DFT results

| Formula | Space group | Theory | Result |
|---|---|---|---|
| HfTa4C5 | C2/m, #12 | DFT-r2SCAN | unit cell volume 226.8 Å³; number of atoms in the cell 20 |
| Cs2KRhCl6 | Fm-3m, #225 | DFT-PBEsol | unit cell volume (Z = 4) 1164 Å³ |
| Li4ZrTiO6 | C2 | rigid-ion Morse (force field) | unit cell volume (24 atoms) 227.3 Å³; volume per atom 9.472 Å³ |
| RbGeH3 | P21/m, #11 | DFT-r2SCAN | unit cell volume (10 atoms) 189.0 Å³ |
| Bi2O2Se | Immm | r2SCAN+D4 | unit cell volume 224.0 Å³; number of formula units Z 2 |
| NaBa4B3N6 | Im-3m, #229 | DFT-r2SCAN | unit cell volume 495.6 Å³; number of formula units Z 2 |
| BaCdO2 | P4/nmm, #129 | PET-OMat-S (machine-learned potential) | unit cell volume (Z = 2) 149.6 Å³; volume per atom 18.70 Å³ |
| half-Heusler TbPtBi | - | DFT-r2SCAN | unit cell volume 303.4 Å³; number of atoms in the cell 12 |
| B2 YZn | - | DFT-r2SCAN | unit cell volume (2 atoms) 45.36 Å³ |
| α-PbO2-type SnO2 | - | DFT-HSE06 | unit cell volume 141.5 Å³; number of formula units Z 4; volume per atom 11.80 Å³ |
| LaRh2In | Fm-3m, #225 | DFT-PBE | unit cell volume 320.5 Å³; number of atoms in the cell 16 |
| Ta | Fm-3m, #225 | DFT-PBEsol | unit cell volume 72.88 Å³; number of atoms in the cell 4; volume per atom 18.22 Å³ |
| LaRuFe2O6 | R3, #146 | PET-OMat-S (machine-learned potential) | unit cell volume (hexagonal axes) 360.3 Å³; number of formula units Z 3 |
| NbO2 | P21/c, #14 | DFT-r2SCAN | unit cell volume 290.2 Å³; number of atoms in the cell 24 |
| Ga2Te5 | I4/m | DFT-r2SCAN | unit cell volume (14 atoms) 459.5 Å³; volume per atom 32.82 Å³ |
| Pd5C3Bi | C2/c, #15 | DFT-r2SCAN | unit cell volume (Z = 16) 2295 Å³ |
| IrInSn | F-43m, #216 | DFT-r2SCAN | unit cell volume 255.5 Å³; number of atoms in the cell 12 |
| TaMoC2 | R3m, #160 | SevenNet-0 (machine-learned potential) | unit cell volume (hexagonal axes) 133.4 Å³; number of atoms in the cell 12; volume per atom 11.11 Å³ |
| AuCrF3 | C2/m, #12 | r2SCAN+U | unit cell volume 1018 Å³; number of atoms in the cell 60 |
| WAs | I41md, #109 | DFT (LDA) | unit cell volume 126.6 Å³; number of atoms in the cell 8 |
| hexagonal YGaO3 | P63cm, #185 | r2SCANh | unit cell volume (Z = 6) 366.0 Å³; volume per atom 12.20 Å³ |
| C4H10N4S2 | P21/c | r2SCAN+D3(BJ) | unit cell volume (40 atoms) 386.3 Å³ |
| In4Al2PN5 | P3m1 | PET-MAD-S 1.6 (machine-learned potential) | unit cell volume 180.5 Å³; number of formula units Z 1 |
| Cd5TeS4 | I-4, #82 | r2SCAN+rVV10 | unit cell volume 533.8 Å³; number of formula units Z 2 |
| Y3Ag2Ga | C2/m | DFT-PBEsol | unit cell volume (12 atoms) 273.0 Å³ |
| LaRhGe | P4/nmm, #129 | DFT-r2SCAN | unit cell volume (6 atoms) 132.2 Å³; volume per atom 22.04 Å³ |
| Sc5InY2N8 | Pm, #6 | PET-OMat-S (machine-learned potential) | unit cell volume 200.3 Å³; number of atoms in the cell 16; volume per atom 12.52 Å³ |
| Pd4Al | I4/m, #87 | DFT-PBEsol | unit cell volume 144.0 Å³; number of atoms in the cell 10 |
| PtCu2 | P21/m, #11 | DFT-r2SCAN | unit cell volume (6 atoms) 77.80 Å³ |
| CdHgS2 | Cm | PET-OMat-S (machine-learned potential) | unit cell volume 638.1 Å³; number of atoms in the cell 24 |
| simple cubic Ge | - | DFT-PBEsol | unit cell volume 18.96 Å³; number of atoms in the cell 1 |
| SrGa2Te4 | Cccm | r2SCAN+SOC | unit cell volume 946.8 Å³; number of atoms in the cell 28; volume per atom 33.81 Å³ |